Q: What does r²SCAN+rVV10 give for Ti3RhCo4Ir4 (P2/m)?
A: The conventional cell volume (12 atoms) is 158.7 Å³ and the volume per atom is 13.23 Å³.

Q: What does HSE06+D3 give for C20H16 (P-1)?
A: The unit cell volume is 661.4 Å³, the number of atoms in the cell is 72 and the volume per atom is 9.186 Å³.

Task: estimate the r2SCAN result for Ti2Fe3P2 (R3m).
Answer: unit cell volume (hexagonal axes) 249.4 Å³ and number of atoms in the cell 21

Task: estimate the HSE06 result for chromium titanium tantalum oxide (CrTi4TaO12) (Cmmm).
Answer: unit cell volume (36 atoms) 377.6 Å³